amorphous Si0.4286N0.5714, W-for-Si substitution by HSE06 (remark: this method failed its lab check in oxides; a learned potential made the glass) → standard deviation over sites of the transition level above valence band (+2/+1) 0.50 eV, standard deviation over sites of the transition level above valence band (+1/0) 0.38 eV, standard deviation over sites of the transition level above valence band (0/-1) 0.35 eV, standard deviation over sites of the transition level above valence band (+1/-1) 0.28 eV